## Nb2SnC (211 MAX phase, P63/mmc, 8 atoms per cell)
Experimental results
cell volume V: 126 Å³

## Fe7Ta6 (Fe7W6 type, R-3m, hexagonal axes, Z = 3, X-ray diffraction)
Experimental results
cell volume V: 564 Å³